formula	symmetry	method	result
ZrTaW4	F-43m, no. 216	r2SCAN	Zr 4d orbital occupancy per atom 3.0; occupied Zr 4d band centre relative to E_F -2.26 eV; Ta 5d orbital occupancy per atom 3.8; occupied Ta 5d band centre relative to E_F -2.20 eV; W 5d orbital occupancy per atom 5.0; occupied W 5d band centre relative to E_F -2.80 eV
YMgSn	Pnma, no. 62	r2SCAN	Y 4d orbital occupancy per atom 2.2; occupied Y 4d band centre relative to E_F -1.88 eV; Sn 5s orbital occupancy per atom 1.5; occupied Sn 5s band centre relative to E_F -7.98 eV; Sn 5p orbital occupancy per atom 3.7; occupied Sn 5p band centre relative to E_F -2.57 eV
Mg4Ir2GaSi	P-6m2	r2SCAN	Si 3p orbital occupancy per atom 3.4; occupied Si 3p band centre relative to E_F -3.65 eV
Ti3Nb2Zn3	Immm, no. 71	r2SCAN	Ti 3d orbital occupancy per atom 3.1; occupied Ti 3d band centre relative to E_F -1.43 eV; Nb 4d orbital occupancy per atom 4.5; occupied Nb 4d band centre relative to E_F -1.86 eV; Zn 3d orbital occupancy per atom 9.9; occupied Zn 3d band centre relative to E_F -7.19 eV
Ag4InGa4	P42/nmc	r2SCAN	Ga 4s orbital occupancy per atom 1.2; occupied Ga 4s band centre relative to E_F -6.56 eV; Ga 4p orbital occupancy per atom 2.3; occupied Ga 4p band centre relative to E_F -3.77 eV
LaY2Ru	Pnma	r2SCAN	Ru 4d orbital occupancy per atom 7.4; occupied Ru 4d band centre relative to E_F -2.14 eV
ordered SnSe0.5S0.5	Pmc21, no. 26	r²SCAN+rVV10	Sn 5s orbital occupancy per atom 1.8; occupied Sn 5s band centre relative to the VBM -5.99 eV; Sn 5p orbital occupancy per atom 1.8; Se 4p orbital occupancy per atom 4.5; occupied Se 4p band centre relative to the VBM -3.14 eV; S 3p orbital occupancy per atom 4.6
Ca2IrSb2	C2/m, no. 12	r²SCAN+rVV10	Ir 5d orbital occupancy per atom 8.4; occupied Ir 5d band centre relative to E_F -2.59 eV; Sb 5s orbital occupancy per atom 1.7; occupied Sb 5s band centre relative to E_F -10.03 eV; Sb 5p orbital occupancy per atom 4.0; occupied Sb 5p band centre relative to E_F -3.43 eV
KCuSe	P63/mmc, no. 194	r2SCAN	K 3p orbital occupancy per atom 6.0; occupied K 3p band centre relative to the VBM -14.92 eV; Cu 3d orbital occupancy per atom 9.8; occupied Cu 3d band centre relative to the VBM -2.41 eV; Se 4p orbital occupancy per atom 5.1; occupied Se 4p band centre relative to the VBM -3.59 eV
K3AmSi2O7	Cmcm	r2SCAN	Si 3p orbital occupancy per atom 0.9; occupied Si 3p band centre relative to the VBM -5.82 eV; O 2p orbital occupancy per atom 5.1; occupied O 2p band centre relative to the VBM -4.27 eV
Lu3CdN	Pm-3m, no. 221	r2SCAN	Lu 5d orbital occupancy per atom 2.1; occupied Lu 5d band centre relative to E_F -1.94 eV; Lu 4f orbital occupancy per atom 14; occupied Lu 4f band centre relative to E_F -4.86 eV; Cd 4d orbital occupancy per atom 9.9; occupied Cd 4d band centre relative to E_F -8.26 eV
CaCoGa3	I4mm, no. 107	r2SCAN	Co 3d orbital occupancy per atom 8.0; occupied Co 3d band centre relative to E_F -1.45 eV; Ga 4s orbital occupancy per atom 1.2; occupied Ga 4s band centre relative to E_F -6.19 eV; Ga 4p orbital occupancy per atom 2.3; occupied Ga 4p band centre relative to E_F -3.02 eV
Pd6In2B	Fm-3m, no. 225	r2SCAN	B 2p orbital occupancy per atom 2.2; occupied B 2p band centre relative to E_F -5.59 eV
Ni3TeO6	P21/c	r²SCAN+U	O 2p orbital occupancy per atom 5.1; occupied O 2p band centre relative to the VBM -3.20 eV
Ba3BiN	Pm-3m	r²SCAN+rVV10	N 2p orbital occupancy per atom 4.8; occupied N 2p band centre relative to the VBM -1.15 eV
K2Zn(SeO3)2	R-3m, no. 166	r2SCAN	K 3p orbital occupancy per atom 6.0; occupied K 3p band centre relative to the VBM -11.70 eV; Zn 3d orbital occupancy per atom 10; occupied Zn 3d band centre relative to the VBM -4.01 eV; Se 4p orbital occupancy per atom 2.2; occupied Se 4p band centre relative to the VBM -4.55 eV
Sc5Ir4Sn	P4/mmm, no. 123	r2SCAN	Sc 3d orbital occupancy per atom 1.9; occupied Sc 3d band centre relative to E_F -2.80 eV; Ir 5d orbital occupancy per atom 8.1; occupied Ir 5d band centre relative to E_F -3.06 eV; Sn 5s orbital occupancy per atom 1.5; occupied Sn 5s band centre relative to E_F -7.68 eV
Cs2RbLaF6	P21/c	r2SCAN	Cs 5p orbital occupancy per atom 5.9; occupied Cs 5p band centre relative to the VBM -4.69 eV; Rb 4p orbital occupancy per atom 6.0; occupied Rb 4p band centre relative to the VBM -6.66 eV; La 5d orbital occupancy per atom 1.0; occupied La 5d band centre relative to the VBM -1.15 eV
LiInSnSe4	I-4, no. 82	r²SCAN+rVV10	Se 4p orbital occupancy per atom 4.6; occupied Se 4p band centre relative to the VBM -1.77 eV
Sc4PtAl3	P4/mmm, no. 123	r2SCAN	Sc 3d orbital occupancy per atom 1.9; occupied Sc 3d band centre relative to E_F -2.22 eV; Pt 5d orbital occupancy per atom 9.0; occupied Pt 5d band centre relative to E_F -3.92 eV; Al 3p orbital occupancy per atom 2.4; occupied Al 3p band centre relative to E_F -2.78 eV
ScHfRhCu	F-43m, no. 216	r2SCAN	Cu 3d orbital occupancy per atom 9.7; occupied Cu 3d band centre relative to E_F -3.51 eV
Ba2La3Cu2CmO10	Amm2	r²SCAN+U	Ba 5p orbital occupancy per atom 5.9; occupied Ba 5p band centre relative to the VBM -11.77 eV; La 5d orbital occupancy per atom 1.2; occupied La 5d band centre relative to the VBM -2.83 eV; La 4f orbital occupancy per atom 0.2; occupied La 4f band centre relative to the VBM -1.94 eV
Ag2GaAl4	R-3m, no. 166	r2SCAN	Ag 4d orbital occupancy per atom 9.8; occupied Ag 4d band centre relative to E_F -5.90 eV; Ga 4s orbital occupancy per atom 1.1; occupied Ga 4s band centre relative to E_F -5.86 eV; Ga 4p orbital occupancy per atom 2.0; occupied Ga 4p band centre relative to E_F -4.61 eV
Yb2HfH8	Imm2, no. 44	r2SCAN	H 1s orbital occupancy per atom 1.1; occupied H 1s band centre relative to the VBM -5.44 eV
Zr3Rh2PdZn3	P-62m, no. 189	r2SCAN	Zn 3d orbital occupancy per atom 9.9; occupied Zn 3d band centre relative to E_F -7.29 eV
Ag3S2Br2	C2/m	r2SCAN	Ag 4d orbital occupancy per atom 9.8; occupied Ag 4d band centre relative to E_F -3.47 eV; S 3p orbital occupancy per atom 4.4; occupied S 3p band centre relative to E_F -4.15 eV; Br 4p orbital occupancy per atom 5.6; occupied Br 4p band centre relative to E_F -3.16 eV
Pd3PtIn4	R3, no. 146	r2SCAN	Pd 4d orbital occupancy per atom 9.4; occupied Pd 4d band centre relative to E_F -3.05 eV; Pt 5d orbital occupancy per atom 9.1; occupied Pt 5d band centre relative to E_F -3.23 eV; In 5s orbital occupancy per atom 1.0; occupied In 5s band centre relative to E_F -6.13 eV
Ca5Au3	I4/mcm, no. 140	r2SCAN	Au 5d orbital occupancy per atom 9.8; occupied Au 5d band centre relative to E_F -4.81 eV
Ba4PHS2	Imma	r²SCAN+rVV10	S 3p orbital occupancy per atom 5.5; occupied S 3p band centre relative to the VBM -2.50 eV
SrMgGa3	Cmcm	r2SCAN	Ga 4s orbital occupancy per atom 1.2; occupied Ga 4s band centre relative to E_F -6.41 eV; Ga 4p orbital occupancy per atom 2.7; occupied Ga 4p band centre relative to E_F -2.24 eV
LaAgZn2	Cmcm, no. 63	r2SCAN	Zn 3d orbital occupancy per atom 10; occupied Zn 3d band centre relative to E_F -7.37 eV
Sc4Nb2Al3C3	C2/c, no. 15	r2SCAN	Sc 3d orbital occupancy per atom 1.8; occupied Sc 3d band centre relative to E_F -2.03 eV; Nb 4d orbital occupancy per atom 4.0; occupied Nb 4d band centre relative to E_F -2.73 eV; Al 3p orbital occupancy per atom 2.3; occupied Al 3p band centre relative to E_F -2.20 eV